Calculated properties

Task: estimate the r²SCAN result for Hf2FeAu (space group P4/mmm).
Answer: compression modulus 149 GPa